Calculated properties

crystal & space group & system & theory & remark & result \\
\hline
YVO$_{2}$(SeO$_{3}$)$_{2}$ & Aem2 & - & r²SCAN & - & powder SHG coefficient 13.4 pm/V; largest nonlinear optical coefficient d with fundamental and second harmonic polarised in the same direction 21.8 pm/V; Miller's ratio 0.275 pm/V \\
sylvanite AgAuTe$_{4}$ & - & - & r2SCAN with spin–orbit coupling & The undoped crystal's own electrons and holes change the coefficient by 10 μV/K or more up to 10²⁰ per cm³ at 300 K, up to 10²⁰ at 600 K and up to 10²⁰ at 900 K, and the second set's often at heavier doping and lower temperature too. Those values, of which some even have their sign reversed, hang on the overlap, and on giving electrons and holes the same relaxation time. r2SCAN can close a real gap. HSE06 gives these bands a gap of 0.05 eV & intrinsic Seebeck coefficient at 300 K 4 μV K⁻¹; intrinsic Seebeck coefficient at 600 K -6 μV K⁻¹; intrinsic Seebeck coefficient at 900 K -9 μV K⁻¹ \\
Sr2AuF6 & Cmce & - & r²SCAN & - & rms displacement of Sr along the a axis at 298 K 0.091 angstrom; b-axis RMS displacement of Sr at 298 K 0.087 angstrom; square root of the c-axis mean-square displacement (MSD) of Sr at 298 K 0.087 angstrom; rms displacement of Au along the a axis at 298 K 0.079 angstrom; b-axis RMS displacement of Au at 298 K 0.097 angstrom; square root of the c-axis mean-square displacement (MSD) of Au at 298 K 0.097 angstrom \\
VAg$_{3}$ & I4/mmm & - & HISS & not the ground state & calculated VBM–CBM gap 0.00 eV \\
HfPbK$_{2}$Te$_{4}$ & P2/m, no. 10 & P = 2 GPa & BEEF-vdW & - & volume per atom 34.4 Å³ per atom \\
rhombohedral BiI$_{3}$ & - & Cu at an interstitial site (Cu$_\text{i}$) & r2SCAN+rVV10 with HSE06 band edges & further charges may be stable & spectral width of the emission at T = 300 K (h⁺ capture, initial q = -1) 0.43 eV \\
MgPt$_{4}$Ge$_{2}$ & P4$_{2}$/mnm & - & r²SCAN & - & DOS at E$_{F}$ with SOC 0.47 per eV per atom \\
Sn3GeSi10 & R3m & - & r²SCAN & - & volume per atom 23.2 Å³ per atom \\
Ba3SiAs4 & Pnma & - & r2SCAN+rVV10 & - & volume per atom 29.6 Å³ per atom \\
Mg2La & Fd-3m & - & GGA-PBEsol & - & minimum optical phonon frequency ω$_{min}$ at the Γ point (imaginary modes negative) 59.21 1/cm \\
YTe in contact with 3C-SiC(110) & - & - & r2SCAN with HSE06 band edges & this method failed its lab check & n-SBH 0.92 eV; p-SBH 1.31 eV \\
Cd$_{2}$P$_{2}$O$_{7}$ & P$\bar{1}$ & holes & r2SCAN with spin–orbit coupling & - & absolute Seebeck coefficient S(T = 900 K) at doping level N = 1e+18 cm⁻³ 794 μV K⁻¹; absolute Seebeck coefficient S(T = 900 K) at doping level N = 1e+19 cm⁻³ 596 μV K⁻¹; absolute Seebeck coefficient S(T = 900 K) at doping level N = 1e+20 cm⁻³ 398 μV K⁻¹; absolute Seebeck coefficient S(T = 900 K) at doping level N = 1e+21 cm⁻³ 202 μV K⁻¹ \\